DFT results

| compound | space group | system | theory | remark | surface energy [J/m²] |
|---|---|---|---|---|---|
| GaP₃O₉ (gallium metaphosphate) | P2₁/c, No. 14 | (100) facet, top layer 2 O, then Ga | DFT-r2SCAN | - | 0.61 |
| Ta₃SiN₂(10-14) | P6₃/mmc, No. 194 | - | DFT-r2SCAN | - | 1.42 |
| Ba₂PdPtIn₄(010) | Amm2, No. 38 | top layer Ba₂PdPtIn₄, then Ba₂PdPtIn₄ | DFT-r2SCAN | - | 0.87 |
| SrZn3 | Pmmn | (100) surface, 10.7 Å film | DFT-r2SCAN | - | 0.86 |
| CuAl₃PN₅(061) | C222₁, No. 20 | - | DFT-r2SCAN | may be polar | 2.52 |
| ordered Hf₀.₇₅Ti₀.₂₅P(11-20) | P3m1, No. 156 | 9.0 Å thick | DFT-PBEsol | - | 1.98 |
| Hf₂N₂S(011) | Immm, No. 71 | - | r2SCAN+rVV10 | - | 1.22 |
| MgAl₂S₄ (magnesium thioaluminate) | Fd-3m, No. 227 | (100) facet | DFT-r2SCAN | may be polar | 0.86 |
| Ti₅Te₈(11-1) | C2/m, No. 12 | - | DFT-r2SCAN | - | 0.27 |
| Ta3Ru4Cu | Im-3m | (211) surface | DFT-r2SCAN | - | 2.85 |
| Li₃Ga₂(01-12) | R-3m, No. 166 | - | DFT-r2SCAN | - | 0.79 |
| MnTi₃V₂(PO₄)₆(01-12) | R3, No. 146 | - | r2SCAN+U | may be polar | 0.85 |